Simulation summary

compound	space group	theory	result
VKBr3	P63/mmc, hexagonal	r2SCAN+U+rVV10	magnitude of the V quadrupole coupling constant 0.328 MHz; highest nuclear quadrupole resonance frequency of vanadium 0.070 MHz; V_zz(Br) -11.9 ×10²¹ V/m²; quadrupole asymmetry parameter for bromine 0.56; magnitude of the Br quadrupole coupling constant 88.6 MHz; highest nuclear quadrupole resonance frequency of bromine 46.5 MHz
Sr2LaAu6	P6/mmm	r²SCAN	magnitude of the La quadrupole coupling constant 8.54 MHz; highest nuclear quadrupole resonance frequency of lanthanum 1.83 MHz
C8H6BrN	P-1, triclinic	r2SCAN+rVV10	magnitude of the Br quadrupole coupling constant 571 MHz; highest nuclear quadrupole resonance frequency of bromine 286 MHz
MnCu2Rb3Br8	P-3m1, trigonal	r2SCAN+U+rVV10	magnitude of the Mn quadrupole coupling constant 5.39 MHz; highest nuclear quadrupole resonance frequency of manganese 1.62 MHz
Ca2ZnIn	P4/mmm	r²SCAN	magnitude of the Zn quadrupole coupling constant 3.80 MHz; highest nuclear quadrupole resonance frequency of zinc 1.14 MHz; V_zz(In) 6.99 ×10²¹ V/m²; quadrupole asymmetry parameter for indium 0.00; magnitude of the In quadrupole coupling constant 130 MHz; highest nuclear quadrupole resonance frequency of indium 21.7 MHz
Y2ZnS	Cmcm	r²SCAN	magnitude of the S quadrupole coupling constant 4.00 MHz; highest nuclear quadrupole resonance frequency of sulfur 2.04 MHz
LaCsSeS	R3m, rhombohedral	r2SCAN+rVV10	magnitude of the La quadrupole coupling constant 28.9 MHz; highest nuclear quadrupole resonance frequency of lanthanum 6.19 MHz; V_zz(Se) 0.77 ×10²¹ V/m²; quadrupole asymmetry parameter for selenium 0.00; V_zz(S) 0.117 ×10²¹ V/m²; quadrupole asymmetry parameter for sulfur 0.00
C6H2Br2Cl3NO	P21/c, monoclinic	r2SCAN+rVV10	magnitude of the N quadrupole coupling constant 2.48 MHz; highest nuclear quadrupole resonance frequency of nitrogen 2.18 MHz
Al2Au4MgSr	R-3m, rhombohedral	r²SCAN	magnitude of the Mg quadrupole coupling constant 2.46 MHz; highest nuclear quadrupole resonance frequency of magnesium 0.737 MHz; V_zz(Al) 1.23 ×10²¹ V/m²; quadrupole asymmetry parameter for aluminum 0.00; magnitude of the Al quadrupole coupling constant 4.37 MHz; highest nuclear quadrupole resonance frequency of aluminum 1.31 MHz
Nd2LiHO3	Immm, orthorhombic	r²SCAN	magnitude of the H quadrupole coupling constant 0.017 MHz; highest nuclear quadrupole resonance frequency of hydrogen 0.013 MHz
ZnCoSc2C	P4/mmm, tetragonal	r²SCAN	magnitude of the Co quadrupole coupling constant 71.2 MHz; highest nuclear quadrupole resonance frequency of cobalt 15.3 MHz; V_zz(Zn) -2.49 ×10²¹ V/m²; quadrupole asymmetry parameter for zinc 0.00; magnitude of the Zn quadrupole coupling constant 7.33 MHz; highest nuclear quadrupole resonance frequency of zinc 2.20 MHz
NaBa2Fe2N3	C2/c	r²SCAN	magnitude of the Ba quadrupole coupling constant 75.2 MHz; highest nuclear quadrupole resonance frequency of barium 38.5 MHz; V_zz(Fe) 9.87 ×10²¹ V/m²; quadrupole asymmetry parameter for iron 0.79
ZnLaGe	P63/mmc, hexagonal	r²SCAN	magnitude of the Ge quadrupole coupling constant 19.7 MHz; highest nuclear quadrupole resonance frequency of germanium 3.28 MHz
IrCoV2	P4/mmm, tetragonal	r²SCAN	magnitude of the Co quadrupole coupling constant 24.3 MHz; highest nuclear quadrupole resonance frequency of cobalt 5.21 MHz
MgInMoF6	P-31c	r2SCAN+U	magnitude of the In quadrupole coupling constant 49.6 MHz; highest nuclear quadrupole resonance frequency of indium 8.26 MHz; V_zz(Mo) 2.97 ×10²¹ V/m²; quadrupole asymmetry parameter for molybdenum 0.00; magnitude of the Mo quadrupole coupling constant 1.58 MHz; highest nuclear quadrupole resonance frequency of molybdenum 0.473 MHz
ZrSrNa2F8	I-4, tetragonal	r²SCAN	magnitude of the Zr quadrupole coupling constant 14.2 MHz; highest nuclear quadrupole resonance frequency of zirconium 4.25 MHz
PaMnBr6	R-3, rhombohedral	r2SCAN+U+rVV10	magnitude of the Br quadrupole coupling constant 120 MHz; highest nuclear quadrupole resonance frequency of bromine 61.5 MHz
Sn3CuNi4La2	P-4m2, tetragonal	r²SCAN	magnitude of the Cu quadrupole coupling constant 18.0 MHz; highest nuclear quadrupole resonance frequency of copper 8.99 MHz
Am2CuKSe4	Cmcm, orthorhombic	r2SCAN+rVV10	magnitude of the Cu quadrupole coupling constant 8.61 MHz; highest nuclear quadrupole resonance frequency of copper 4.84 MHz
InBa2O4	I4/mmm, tetragonal	r²SCAN	magnitude of the In quadrupole coupling constant 12.8 MHz; highest nuclear quadrupole resonance frequency of indium 2.14 MHz
HfPdGa2	P4/mmm	r²SCAN	magnitude of the Pd quadrupole coupling constant 6.70 MHz; highest nuclear quadrupole resonance frequency of palladium 2.01 MHz; V_zz(Ga) 7.85 ×10²¹ V/m²; quadrupole asymmetry parameter for gallium 0.28; magnitude of the Ga quadrupole coupling constant 32.5 MHz; highest nuclear quadrupole resonance frequency of gallium 16.4 MHz
LuOAt	P4/nmm, tetragonal	r2SCAN+rVV10	magnitude of the O quadrupole coupling constant 0.169 MHz; highest nuclear quadrupole resonance frequency of oxygen 0.051 MHz; V_zz(At) -4.19 ×10²¹ V/m²; quadrupole asymmetry parameter for astatine 0.00
MgCoSb	R-3m	r²SCAN	magnitude of the Co quadrupole coupling constant 5.98 MHz; highest nuclear quadrupole resonance frequency of cobalt 1.27 MHz
FeYbTeO6	P-31c, trigonal	r2SCAN+U	magnitude of the O quadrupole coupling constant 5.97 MHz; highest nuclear quadrupole resonance frequency of oxygen 1.66 MHz